When a (110) slab of barium cobalt vanadate (BaCo2V2O8) (space group No. 142) (terminated by half a plane of Ba2Co2 over 2 O) is calculated with r2SCAN+U, the average surface energy of the two slab faces is 0.89 J m⁻², the occupied surface-state energy relative to the VBM is 0.11 eV, the offset of the empty surface band minimum below the bulk CBM is 0.18 eV and the mean direction-averaged surface stress (tensile positive) is -0.7 N/m.
When the CoMnY2Si2C(100) surface (space group No. 8) (terminated by half a plane of Y over C, Y and Si and, on the other side, terminated by half a plane of Y over Si) is calculated with r2SCAN, the average surface energy of the two slab faces is 1.97 J m⁻² and the mean direction-averaged surface stress (tensile positive) is 0.9 N/m.
When the Ga2MnMgO6(11-20) surface (space group No. 146) (terminated by O over O and O and, on the other side, terminated by O over O, O and MgMnGa2) is calculated with r2SCAN+U, the average surface energy of the two slab faces is 1.75 J m⁻², the occupied surface-state energy relative to the VBM is 1.04 eV, the offset of the empty surface band minimum below the bulk CBM is 0.99 eV and the mean direction-averaged surface stress (tensile positive) is 1.2 N/m.
When the (11-20) surface of SrAu6In4 (space group P-6) (ending in half a plane of In over In and Au and, on the other side, ending in half a plane of In over SrIn) is calculated with r2SCAN, the average surface energy of the two slab faces is 0.69 J m⁻² and the mean direction-averaged surface stress (tensile positive) is 0.7 N/m.
When the SnAg3Se2S2(001) surface (space group No. 5) (terminated by half a plane of Ag over Se) is calculated with r2SCAN+rVV10, the average surface energy of the two slab faces is 0.45 J m⁻² and the mean direction-averaged surface stress (tensile positive) is 0.2 N/m.
When the MgSrSi2P4(110) surface (space group No. 82) (terminated by P over MgSi and, on the other side, terminated by P over SrSi) is calculated with r2SCAN, the average surface energy of the two slab faces is 0.61 J m⁻², the offset of the empty surface band minimum below the bulk CBM is 0.21 eV and the mean direction-averaged surface stress (tensile positive) is 0.2 N/m.
We ran r2SCAN+rVV10 on the La5Sb3(10-10) surface (space group No. 193) (terminated by LaSb over La and, on the other side, terminated by La over La and Sb) and found that its average surface energy of the two slab faces is 0.98 J m⁻² and its mean direction-averaged surface stress (tensile positive) is 0.5 N/m.
We ran r2SCAN on the (10-11) surface of Y2NS (space group R-3m) (ending in S over Y and, on the other side, ending in Y over N) and found that its average surface energy of the two slab faces is 1.50 J m⁻² and its mean direction-averaged surface stress (tensile positive) is 1.9 N/m.
When the Heusler AlTiPd2(111) surface (terminated by Ti over Pd and, on the other side, terminated by Pd over Al) is calculated with r2SCAN, the average surface energy of the two slab faces is 1.84 J m⁻² and the mean direction-averaged surface stress (tensile positive) is 2.2 N/m.
We ran r2SCAN on the (021) surface of YMg11Pd (space group C2/m) (ending in half a plane of Mg over Mg and Mg3Pd and, on the other side, ending in half a plane of Mg over YMg4) and found that its average surface energy of the two slab faces is 0.87 J m⁻² and its mean direction-averaged surface stress (tensile positive) is 0.8 N/m.
We ran r2SCAN on the (110) surface of MgHf2Pt2 (space group P4/mbm) (ending in 2 Mg over Hf and, on the other side, ending in Hf over Pt) and found that its average surface energy of the two slab faces is 1.86 J m⁻² and its mean direction-averaged surface stress (tensile positive) is 0.7 N/m.
We ran r2SCAN on the D022 Ni3Ta(101) surface (space group No. 139) (terminated by Ni over Ta and, on the other side, terminated by Ni over Ni and Ta) and found that its average surface energy of the two slab faces is 3.10 J m⁻² and its mean direction-averaged surface stress (tensile positive) is 2.4 N/m.
We ran r2SCAN on the (110) surface of MnCu4Sn (space group F-43m) (ending in 2 Cu over MnCu2Sn and, on the other side, ending in MnCu2Sn over 2 Cu) and found that its average surface energy of the two slab faces is 1.45 J m⁻² and its mean direction-averaged surface stress (tensile positive) is 0.8 N/m.
We ran r2SCAN on the MgDy2Ge2(001) surface (space group No. 127) (terminated by MgGe2 over 2 Dy and, on the other side, terminated by 2 Dy over MgGe2) and found that its average surface energy of the two slab faces is 1.76 J m⁻² and its mean direction-averaged surface stress (tensile positive) is 0.3 N/m.
When the FeMnCaP2(001) surface (space group No. 119) (terminated by Ca over P and, on the other side, terminated by P over MnFe) is calculated with r2SCAN, the average surface energy of the two slab faces is 0.97 J m⁻² and the mean direction-averaged surface stress (tensile positive) is 0.2 N/m.
We ran r2SCAN on the (100) surface of MnCo (space group Pm-3m) (ending in Mn over Co and, on the other side, ending in Co over Mn) and found that its average surface energy of the two slab faces is 2.32 J m⁻² and its mean direction-averaged surface stress (tensile positive) is 1.6 N/m.
We ran r2SCAN+rVV10 on the stannite SnCdAg2S4(103) surface (terminated by S over Sn and, on the other side, terminated by Ag over S) and found that its average surface energy of the two slab faces is 0.57 J m⁻² and its mean direction-averaged surface stress (tensile positive) is 0.3 N/m.
When the AuRhLa2(001) surface (space group No. 38) (terminated by La over Rh and, on the other side, terminated by La over Au) is calculated with r2SCAN, the average surface energy of the two slab faces is 0.87 J m⁻² and the mean direction-averaged surface stress (tensile positive) is 1.9 N/m.
We ran r2SCAN on the GaPt5Ti(101) surface (space group No. 123) (terminated by Pt over Pt and TiGa and, on the other side, terminated by Pt over Pt and Pt) and found that its average surface energy of the two slab faces is 2.21 J m⁻² and its mean direction-averaged surface stress (tensile positive) is 1.8 N/m.
When the Sc4CON2(101) surface (space group No. 139) (terminated by ScO over ScN and, on the other side, terminated by ScN over ScC) is calculated with r2SCAN, the average surface energy of the two slab faces is 2.03 J m⁻² and the mean direction-averaged surface stress (tensile positive) is 0.4 N/m.
We ran r2SCAN on the Ir3Cr(100) surface (space group No. 221) (terminated by CrIr over 2 Ir and, on the other side, terminated by 2 Ir over CrIr) and found that its average surface energy of the two slab faces is 3.24 J m⁻² and its mean direction-averaged surface stress (tensile positive) is 2.2 N/m.
When the GaScAg2Se4(101) surface (space group No. 82) (terminated by Ag over Se and, on the other side, terminated by Se over Ga) is calculated with r2SCAN+rVV10, the average surface energy of the two slab faces is 0.45 J m⁻² and the mean direction-averaged surface stress (tensile positive) is 0.2 N/m.
When the Al2MgCa4Si3O14(100) surface (space group No. 1) (terminated by 2 Ca (out of 3 Ca) over O and, on the other side, terminated by Ca (out of 3 Ca) over Ca) is calculated with r2SCAN, the average surface energy of the two slab faces is 1.13 J m⁻² and the mean direction-averaged surface stress (tensile positive) is -2.0 N/m.
We ran r2SCAN on the AlGaIr2Co2Hf2(101) surface (space group No. 115) (terminated by 2 Co over GaAl and, on the other side, terminated by 2 Hf over 2 Ir) and found that its average surface energy of the two slab faces is 2.30 J m⁻² and its mean direction-averaged surface stress (tensile positive) is 3.1 N/m.
When the Al45V7(20-1) surface (space group No. 12) (terminated by Al over 4 Al and, on the other side, terminated by 4 Al over Al) is calculated with r2SCAN, the average surface energy of the two slab faces is 1.33 J m⁻² and the mean direction-averaged surface stress (tensile positive) is 2.4 N/m.